Calculated properties

## iron palladium (space group R-3m, No. 166)
PBE results
unit cell volume (hexagonal axes): 83.97 Å³
number of formula units Z: 3

## wurtzite gallium monophosphide (space group P6₃mc, No. 186)
PBE+D3 results
unit cell volume: 83.61 Å³
number of atoms in the cell: 4
volume per atom: 20.90 Å³

## B2 ScZn
r2SCAN results
unit cell volume: 37.08 Å³
number of atoms in the cell: 2

## Cu2CdSnO4 (space group P-3m1)
PBEsol results
cell volume V (8 atoms): 115.1 Å³

## Ta₃Ir (space group Pm-3n, No. 223)
PBE results
conventional cell volume: 137.9 Å³
number of formula units Z: 2

## KCuO (space group I4/mmm)
PBEsol results
volume of the unit cell (24 atoms): 462.3 Å³

## Ir5Au (space group P4/mmm)
r2SCAN+rVV10 results
unit cell volume (6 atoms): 87.55 Å³

## carbon (space group Fd-3m, No. 227)
PW91 results
volume of the conventional unit cell (8 atoms): 46.57 Å³
volume per atom: 5.822 Å³